Computed values

[r2SCAN + SOC] Nb2CoAl3 (No. 194): magnetocrystalline anisotropy constant = 0.38 MJ/m³, E_MAE = 0.21 meV per magnetic atom
[r2SCAN + SOC] MoMnInC (No. 164): magnetocrystalline anisotropy constant = 0.39 MJ/m³, magnetic anisotropy field HK = 1.9 T, magnetic hardness parameter κ = 1.37, theoretical (BH)_max = 52 kJ/m³, spin magnetization μ₀M = 0.51 T
[r2SCAN + SOC] Fe3Ni2 (No. 166): magnetocrystalline anisotropy constant = -1.27 MJ/m³, E_MAE = -0.090 meV per magnetic atom, spin magnetization μ₀M = 2.01 T; vs measured: Fe0.6Ni0.4 (alloy, L1_0, P4/mmm): saturation magnetisation = 1.847 T (film, partially ordered, alternate monolayer deposition); Ni0.4Fe0.6 (alloy, Fm-3m): magnetic anisotropy constant = 0.001 MJ/m³ (single crystal, 298 K, nominal composition)
[r2SCAN + SOC] Y2MnNi3As4 (P-4m2): magnetocrystalline anisotropy constant = -0.071 MJ/m³, E_MAE = -0.073 meV per magnetic atom
[r2SCAN + SOC] Fe12GaSi3 (No. 166): magnetocrystalline anisotropy constant = 0.31 MJ/m³, E_MAE = 0.030 meV per magnetic atom, magnetic anisotropy field HK = 0.45 T, magnetic hardness parameter κ = 0.36, theoretical (BH)_max = 468 kJ/m³, spin magnetization μ₀M = 1.76 T
[r2SCAN + SOC] ZrNb2Mn3 (No. 123): magnetocrystalline anisotropy constant = 0.48 MJ/m³, E_MAE = 0.10 meV per magnetic atom, magnetic anisotropy field HK = 2.1 T, magnetic hardness parameter κ = 1.35, theoretical (BH)_max = 66 kJ/m³, spin magnetization μ₀M = 0.58 T
[r2SCAN + SOC] Ir2FeGa (No. 123): magnetocrystalline anisotropy constant = 10.5 MJ/m³, E_MAE = 3.6 meV per magnetic atom, magnetic anisotropy field HK = 28 T, magnetic hardness parameter κ = 3.88, theoretical (BH)_max = 174 kJ/m³, spin magnetization μ₀M = 0.94 T
[r2SCAN + SOC] BaMnO2Br (No. 63): magnetocrystalline anisotropy constant = 0.84 MJ/m³, E_MAE = 0.58 meV per magnetic atom
[r2SCAN + SOC] ScV4Ru5 (No. 123): magnetocrystalline anisotropy constant = -0.059 MJ/m³, E_MAE = -0.013 meV per magnetic atom
[r2SCAN + SOC] Ni12PtGa3 (No. 123): magnetocrystalline anisotropy constant = -3.00 MJ/m³, E_MAE = -0.26 meV per magnetic atom, spin magnetization μ₀M = 0.37 T
[r2SCAN + SOC] VNi14Ga (No. 123): magnetocrystalline anisotropy constant = 0.33 MJ/m³, E_MAE = 0.027 meV per magnetic atom, magnetic anisotropy field HK = 1.9 T, magnetic hardness parameter κ = 1.45, theoretical (BH)_max = 39 kJ/m³, spin magnetization μ₀M = 0.44 T
[r2SCAN + SOC] Sr5Mn5O13 (No. 83): magnetocrystalline anisotropy constant = -0.68 MJ/m³, E_MAE = -0.24 meV per magnetic atom
[r2SCAN + SOC] HfCrC (No. 189): magnetocrystalline anisotropy constant = -0.56 MJ/m³, E_MAE = -0.12 meV per magnetic atom, spin magnetization μ₀M = 0.49 T
[r2SCAN + SOC] FePd6Au5 (Cmmm): magnetocrystalline anisotropy constant = 0.12 MJ/m³, E_MAE = 0.14 meV per magnetic atom, magnetic anisotropy field HK = 1.1 T, magnetic hardness parameter κ = 1.45, theoretical (BH)_max = 14 kJ/m³, spin magnetization μ₀M = 0.27 T
[r2SCAN + SOC] VCoRhZn (No. 216): magnetocrystalline anisotropy constant = -0.30 MJ/m³, E_MAE = -0.095 meV per magnetic atom
[r2SCAN + SOC] Mn2Co (No. 74): magnetocrystalline anisotropy constant = 0.30 MJ/m³, E_MAE = 0.024 meV per magnetic atom, magnetic anisotropy field HK = 0.49 T, magnetic hardness parameter κ = 0.40, theoretical (BH)_max = 408 kJ/m³, spin magnetization μ₀M = 1.53 T
[r2SCAN + SOC] Sc4CoPt3 (No. 47): magnetocrystalline anisotropy constant = 0.22 MJ/m³, E_MAE = 0.19 meV per magnetic atom
[r2SCAN + SOC] Zr3Co2In2 (No. 65): magnetocrystalline anisotropy constant = 0.25 MJ/m³, E_MAE = 0.10 meV per magnetic atom
[r2SCAN + SOC] Mn3B (No. 63): magnetocrystalline anisotropy constant = 0.55 MJ/m³, E_MAE = 0.050 meV per magnetic atom
[r2SCAN + SOC] NaCuCrS3 (No. 11): magnetocrystalline anisotropy constant = 0.076 MJ/m³, E_MAE = 0.052 meV per magnetic atom, magnetic anisotropy field HK = 0.78 T, magnetic hardness parameter κ = 1.26, theoretical (BH)_max = 12 kJ/m³, spin magnetization μ₀M = 0.25 T
[r2SCAN + SOC] Mn2CoAu (No. 123): magnetocrystalline anisotropy constant = -10.2 MJ/m³, E_MAE = -1.2 meV per magnetic atom
[r2SCAN + SOC] C30H36Cl4Mn2N6 (No. 2): magnetocrystalline anisotropy constant = 0.038 MJ/m³, E_MAE = 0.094 meV per magnetic atom, spin magnetization μ₀M = 0.15 T
[r2SCAN + SOC] YIn2CrS6 (No. 146): magnetocrystalline anisotropy constant = 0.0001 MJ/m³, E_MAE = 0.0001 meV per magnetic atom
[r2SCAN + SOC] CrSnF4 (I41md): magnetocrystalline anisotropy constant = 0.32 MJ/m³, E_MAE = 0.19 meV per magnetic atom, magnetic anisotropy field HK = 1.6 T, magnetic hardness parameter κ = 1.27, theoretical (BH)_max = 49 kJ/m³, spin magnetization μ₀M = 0.50 T